Simulation summary

KSrP (space group F-43m) by vdW-DF2 => cell volume V 424.8 Å³, number of formula units Z 4
wurtzite HgTe by Stillinger-Weber (force field) => cell volume V 134.8 Å³, number of formula units Z 2, volume per atom 33.70 Å³
C17H12BrF5N2 (space group P1) by r²SCAN+rVV10 => cell volume V 382.6 Å³, number of formula units Z 1, volume per atom 10.34 Å³
TaMo2B6 (space group R-3m) by rSCAN => cell volume V (hexagonal axes) 240.2 Å³, number of formula units Z 3
V2AuS4 (space group Imm2) by GGA-PBEsol => cell volume V 255.0 Å³, number of atoms in the cell 14, volume per atom 18.22 Å³
Cd3HgTe4 (space group Amm2) by WC => cell volume V 586.1 Å³, number of formula units Z 2
Sn2TaSe4Te2 (space group P3m1) by r²SCAN+rVV10 => cell volume V 243.6 Å³, number of formula units Z 1
Mg8ZnCdO10 (space group C2/m) by SevenNet-0+D3(BJ) (machine-learned potential) => cell volume V 393.0 Å³, number of formula units Z 2, volume per atom 9.826 Å³
Ti4CoCu (space group P4/mmm) by r²SCAN => cell volume V 88.97 Å³, number of formula units Z 1
Cr2Ru3Ir3 (space group Fmmm) by PET-OMat-S (machine-learned potential) => cell volume V (Z = 4) 436.5 Å³
Nb3C2Se2 (space group R-3m) by optB86b-vdW => cell volume V (hexagonal axes, 21 atoms) 326.1 Å³
BaLaCr2O6 (space group P4/mmm) by r²SCAN+U => cell volume V 236.8 Å³, number of atoms in the cell 20
La2O2ClI (space group P4mm) by WC => cell volume V 132.8 Å³, number of formula units Z 1
RuB2 (space group Pmmn) by MACE-MPA-0 (machine-learned potential) => cell volume V (Z = 2) 53.33 Å³
Zr6OsNi (space group I4/mmm) by GGA-PBEsol => cell volume V (16 atoms) 309.1 Å³, volume per atom 19.32 Å³
Zn3Cd5Se4Te4 (space group Cm) by Stillinger-Weber (force field) => cell volume V (32 atoms) 916.3 Å³, volume per atom 28.64 Å³
ZrAl3C3 (space group P6_3/mmc) by r²SCAN => cell volume V (14 atoms) 163.1 Å³
Tm6Pd2Al (space group Immm) by r²SCAN => cell volume V 889.2 Å³, number of formula units Z 4
CsKSn2I6 (space group Cm) by r²SCAN+rVV10 => cell volume V (20 atoms) 900.0 Å³
Ga3AlAsP2Sb (space group Pm) by GGA-PBEsol => cell volume V 181.6 Å³, number of atoms in the cell 8, volume per atom 22.70 Å³
Fe2RhSi (space group R-3m) by r²SCAN => cell volume V (hexagonal axes) 287.8 Å³, number of formula units Z 6
Zr2FeCo (space group P4/mmm) by GGA-PBEsol => cell volume V 61.62 Å³, number of atoms in the cell 4, volume per atom 15.40 Å³
Ir6Ge2Si (space group P-62m) by rMS-RPBEl => cell volume V 124.5 Å³, number of atoms in the cell 9, volume per atom 13.84 Å³
NaLaSn2O6 (space group P4/mmm) by SevenNet-0 (machine-learned potential) => cell volume V (10 atoms) 136.4 Å³, volume per atom 13.64 Å³